First-principles data

- hunchunite (PbAu$_{2}$): PET-OMat-S (machine-learned potential) (remark: without LO-TO splitting) top zone-centre optical mode 168 1/cm
- Al$_{2}$GaAsSb$_{2}$ (P3m1, no. 156): r²SCAN (remark: without LO-TO splitting) top zone-centre optical mode 361 1/cm
- magnesium zinc oxide (MgZn$_{5}$O$_{6}$) (P$\bar{3}$m1, no. 164), +0.5% [0001] uniaxial strain: GGA-PBEsol (remark: without LO-TO splitting) top zone-centre optical mode 591 1/cm
- Hg$_{3}$Te$_{2}$S (Cmc2$_{1}$, no. 36): r2SCAN+rVV10 (remark: without LO-TO splitting) top zone-centre optical mode 260 1/cm
- Al$_{2}$PAs (R3m, no. 160): GGA-PBEsol (remark: doubtful: it relaxed to a cell whose proportions differ from the given one's by over 8%; without LO-TO splitting) top zone-centre optical mode 416 1/cm
- CuRbCs$_{4}$O$_{2}$Te (P4/mmm, no. 123), +1.12% [110]/[001] shear strain: HSE (remark: without LO-TO splitting) top zone-centre optical mode 603 1/cm
- ZnNi$_{2}$O$_{5}$ (Pmmn, no. 59): r2SCAN+U+rVV10 (remark: has imaginary modes; without LO-TO splitting) top zone-centre optical mode 1173 1/cm
- Mg$_{3}$Lu$_{4}$Al intermetallic (P4/mmm, no. 123): SevenNet-0 (machine-learned potential) (remark: without LO-TO splitting) top zone-centre optical mode 185 1/cm
- MgZnCdSnSe4 (I-4): GGA-PBEsol (remark: without LO-TO splitting) top zone-centre optical mode 256 1/cm
- Sn$_{2}$MgS$_{2}$Se (Immm, no. 71), fixed MgPb$_{2}$S$_{2}$Se cell: r²SCAN (remark: without LO-TO splitting) top zone-centre optical mode 196 1/cm
- tantalum nickel selenide (Ta$_{2}$Ni$_{3}$Se$_{8}$) (Pbam, no. 55): r²SCAN (remark: without LO-TO splitting) top zone-centre optical mode 307 1/cm
- terbium silver telluride (TbAgTe$_{2}$) (P$\bar{4}$2$_{1}$m, no. 113): r2SCAN+rVV10 (remark: without LO-TO splitting) top zone-centre optical mode 154 1/cm